(015) Mn₃Mo₃B₈ surface (space group Pmm2) by r2SCAN => surface energy 2.23 J/m²